Simulation summary

Task: estimate the DFT (r2SCAN) result for Nb5Rh4Zn [P4/mmm, no. 123].
Answer: real dielectric function ε1(633 nm) 1.7 and imaginary part of the dielectric function at 633 nm 32

Q: What does DFT (r2SCAN) give for Sr2Au6Ge3 [P-62m, no. 189]?
A: The Sr 4d partial density of states at the Fermi level per eV per Sr atom is 0.37, the Au 5d partial density of states at the Fermi level per eV per Au atom is 0.12, the Ge 4s partial density of states at the Fermi level per eV per Ge atom is 0.050 and the Ge 4p partial density of states at the Fermi level per eV per Ge atom is 0.63.